Li3CeSb2 (P-3m1) | PBEsol (remark: other calculations of this phase find no net moment) | magnetic moment per formula unit: 0.94 μB
O6RuSnSr2 (P4/mcc) | PBEsol (remark: another spin order may be lower) | net magnetic moment: 1.97 μB per formula unit
BaW2O6 (C2/m) | r2SCAN | magnetic moment: 0.00 μB per formula unit
CuS3Sb (Pnma) | HSE06 | magnetic moment per formula unit: 0.00 μB
CrInO6Sr3 (R-3c) | r2SCAN | total magnetic moment: 0.00 μB/formula unit
AgAu4Fe5 (Imma) | PBE (remark: another spin order may be lower) | total spin moment: 14.72 μB per formula unit
Ba2NdBiO6 (Fm-3m) | PBE (remark: 4f moments left out) | net magnetic moment: 0.00 μB/formula unit
N3VZn2 (Cmc21) | HSE06 | net magnetic moment per f.u.: 0.00 μ_B
Co8Cr8Ge7Nb6 (Fm-3m) | PBE (remark: another spin order may be lower) | magnetic moment: 2.64 μB/formula unit
Co3Mn (P4/mmm) | MGGAC | total spin moment per formula unit: 8.48 μB
Co9Ti2Y (R-3m) | r2SCAN | magnetic moment: 11.30 μB/formula unit
Rb2Li2PuO4 (C2/m) | r2SCAN+U | magnetic moment: 0.00 μB per formula unit
Pt5Y (P63mc) | r2SCAN (remark: the magnetic order is undecided) | total magnetic moment per formula unit: 0.41 μB
OSr (P63/mmc) | r2SCAN | net magnetic moment: 0.00 μB/formula unit
Ba3HfS9Sn2 (P63/mmc) | r2SCAN | magnetic moment per formula unit: 0.00 μB
Fe4Rh5Ir4 (I4/m) | r2SCAN | magnetic moment: 0.00 μB/formula unit